DFT results

According to Hartree-Fock, Cs3KAg2Sb2 in Pm has a volume of the conventional unit cell (8 atoms) of 388.0 Å³.